Q: What does r2SCAN+rVV10 give for the 99Ru Mössbauer spectrum of SrRuSb2 [P4/nmm]?
A: The Ru isomer shift δ (vs. Ru metal) is -0.59 mm/s, the Mössbauer quadrupole coupling of ruthenium is 0.21 mm/s, the Ru-site V<sub>zz</sub> is 2.75 ×10²¹ V/m² and the EFG asymmetry (Ru) is 0.00.

Q: What does r2SCAN+rVV10 give for KCaBr3 [Pnma]?
A: The shear elastic modulus is 10.4 GPa, the Young's modulus E is 27.0 GPa, the lateral contraction ratio ν is 0.29, the ρ is 3.27 g/cm³, the bulk modulus is 21.1 GPa and the universal elastic anisotropy index is 0.65.

Task: estimate the r2SCAN+rVV10 result for AsN<sub>2</sub>H<sub>6</sub> [P-1, #2].
Answer: E_above_hull 63 meV/atom, E<sub>coh</sub> per atom 3.22 eV per atom and ρ 1.93 g/cm³

Task: estimate the r2SCAN+rVV10 result for NiN<sub>2</sub>S<sub>2</sub> [C2/m, #12] (remark: elastically unstable).
Answer: elastic tensor component C<sub>11</sub> 113 GPa, elastic tensor component C<sub>12</sub> 30.2 GPa, elastic tensor component C<sub>13</sub> 6.2 GPa, elastic tensor component C<sub>22</sub> 112 GPa, elastic tensor component C<sub>23</sub> 5.7 GPa and elastic tensor component C<sub>33</sub> 13.1 GPa

Q: What does HSE06 give for monoclinic tungsten(IV) oxide [P2<sub>1</sub>/c, #14]?
A: The computed band gap E<sub>g</sub> is 0.00 eV.

Q: What does harmonic phonons in HSE06 (with PBEsol+U's Born charges) give for V<sub>2</sub>AgO<sub>6</sub> [P-1, #2]?
A: The mean phonon wavenumber at the HSE06 level is 398 cm-1, the ZPE (HSE06) is 74.0 meV/atom, the minimum phonon frequency over cell-doubling q-points from HSE06 (negative values denote imaginary frequencies) is 42 cm-1, the HSE06 maximum phonon frequency ω<sub>max</sub> is 1037 cm-1, the HSE06-calculated mean force constant of the oxygen sublattice is 259 N/m and the centroid of the O partial phonon DOS (HSE06) is 441 cm-1.

Task: estimate the r2SCAN+U result for NiScGaO4 [Imma] (at 600 K).
Answer: cutoff frequency for 50% of the phonon heat transport 75 cm-1 and cutoff frequency for 90% of the phonon heat transport 200 cm-1

Task: estimate the r2SCAN+rVV10 with HSE06 band edges result for P21/m ZrTe3(001) on P-1 Ca2V2O7(001) (remark: this method failed a lab check: a barrier's change between two metals on one substrate).
Answer: n-SBH 1.73 eV and p-SBH 2.78 eV

Task: estimate the PET-MAD-S 1.6 (machine-learned potential) result for K2MgGeSe2S2 [C2].
Answer: B<sub>0</sub> 26 GPa

Q: What does HSE06 give for Te<sub>2</sub>SeO<sub>7</sub> [Pmn2<sub>1</sub>, #31]?
A: The optical permittivity ε<sub>opt</sub> is 3.82, the refraction index is 1.95, the n<sub>max</sub> − n<sub>min</sub> is 0.025, the sub-gap reflectivity R is 0.104 and the clamped-ion polarisability is 17.4 Å³ per formula unit.

Q: What does r2SCAN give for copper thiochromite [Fd-3m, #227]?
A: The EFG asymmetry (S) is 0.00, the S NQCC (absolute value) is 1.72 MHz and the max. NQR freq. (S) is 0.862 MHz.

Q: What does r2SCAN shifted to the HSE06 gap give for TcCa<sub>3</sub>O<sub>6</sub> [R-3, #148]?
A: The computed absorption onset energy minus bandgap is 0.17 eV, the optical absorption edge at 10 μm⁻¹ (direct transitions only) is 1.67 eV and the ideal PCE at 0.5 μm absorber thickness (direct transitions only) is 15.9 %.

Task: estimate the r2SCAN+rVV10 result for cubic NiMnSb(111) with a cubic ScNi<sub>2</sub>(111) overlayer.
Answer: work of separation (WoS) 3.22 J/m^2, d<sub>min</sub> (film–substrate) 2.30 Å and work function difference (ScNi<sub>2</sub> minus NiMnSb) 0.97 eV

Task: estimate the r2SCAN+rVV10 result for orthorhombic GdScO<sub>3</sub>(001) with a cubic Au(110) overlayer (remark: this method failed a lab check: work of separation).
Answer: work of separation (WoS) 1.21 J/m^2

Q: What does r2SCAN give for Ag<sub>5</sub>CuY<sub>6</sub> [Immm, #71]?
A: The yttrium 4d density of states at the Fermi energy per eV per yttrium atom is 0.76, the copper 3d density of states at the Fermi energy per eV per copper atom is 0.089 and the silver 4d density of states at the Fermi energy per eV per silver atom is 0.054.

Q: What does r2SCAN+U give for NbNpBa<sub>2</sub>O<sub>6</sub> [C2/m, #12]?
A: The heat of formation is -3.30 eV per atom.